Calculated properties

With r2SCAN, we obtain for interstitial N in Zr3PbO [Cmcm] (remark: with one O atom pushed out of its site) a ΔV_rel(N_i) of 6.9 Å³.